| compound | space group | theory | result |
|---|---|---|---|
| CuIr2MgSc4 | R-3m | r2SCAN meta-GGA | volume of the unit cell (hexagonal axes) 422.4 Å³; number of atoms in the cell 24; volume per atom 17.60 Å³ |
| Al4Ca2LaSi4Y | C2/m | r²SCAN+SOC | cell volume (24 atoms) 528.6 Å³ |
| N2TaV | P-6 | DFT (PBE) | unit cell volume (12 atoms) 124.6 Å³ |
| Ag2HfRb2S4 | C222 | DFT-LDA | unit-cell volume (Z = 2) 448.1 Å³ |
| CoGeNp | P-1 | r2SCAN meta-GGA | conventional cell volume 113.6 Å³; number of atoms in the cell 6; volume per atom 18.93 Å³ |
| WGeSi | Amm2 | SevenNet-l3i5 (machine-learned potential) | volume of the conventional unit cell (24 atoms) 347.1 Å³ |
| Nb5SSe3 | Cm | MACE-MPA-0 (machine-learned potential) | cell volume (18 atoms) 333.2 Å³ |
| KCu2F6 | I41md | r2SCAN meta-GGA | unit cell volume 516.6 Å³; number of formula units Z 4 |
| AgBGe | P63/mmc | DFT (PBEsol) | cell volume (Z = 2) 88.00 Å³ |
| Ir2NbO8V | Pmmm | SevenNet-0 (machine-learned potential) | volume of the unit cell (12 atoms) 135.2 Å³; volume per atom 11.26 Å³ |
| CdF3Tl | R3m | r2SCAN meta-GGA | volume of the conventional unit cell (hexagonal axes) 258.4 Å³; number of formula units Z 3; volume per atom 17.23 Å³ |
| GaHS | P1 | HSE06+D3(BJ) | cell volume (Z = 2) 110.0 Å³; volume per atom 18.34 Å³ |
| MnNiS2 | P63mc | HSE06 hybrid DFT | volume of the unit cell 127.8 Å³; number of formula units Z 2 |
| Ba4O11Sc2Si2 | R-3m | HSE06 hybrid DFT | conventional cell volume (hexagonal axes) 822.5 Å³; number of atoms in the cell 57; volume per atom 14.43 Å³ |
| Y3BiO4Se2 | Amm2 | r2SCAN meta-GGA | unit cell volume 356.5 Å³; number of formula units Z 2; volume per atom 17.82 Å³ |
| Ti3O | P-31c | r2SCAN meta-GGA | volume of the unit cell (16 atoms) 216.0 Å³ |
| GeLi | P4/mmm | r2SCAN meta-GGA | unit cell volume (2 atoms) 30.96 Å³ |
| NV3 | P6322 | DFT (PBEsol) | volume of the unit cell (8 atoms) 89.44 Å³ |
| Ta2Mo | C2/m | PET-OMat-S (machine-learned potential) | volume of the unit cell 103.8 Å³; number of atoms in the cell 6 |
| YZr3Cu2 | P4mm | DFT (PBEsol) | unit cell volume (6 atoms) 118.3 Å³ |
| BiCdGaTe | Cm | HSE06 hybrid DFT | unit-cell volume 269.1 Å³; number of atoms in the cell 8 |
| BFe14Y2 | P42/mnm | revPBE | unit-cell volume (68 atoms) 926.8 Å³; volume per atom 13.63 Å³ |
| MgFeF4 | Cmmm | DFT (PBEsol) | conventional cell volume 137.3 Å³; number of atoms in the cell 12; volume per atom 11.44 Å³ |
| Ti4NbAl | P21/m | r2SCAN meta-GGA | conventional cell volume (Z = 2) 204.7 Å³; volume per atom 17.06 Å³ |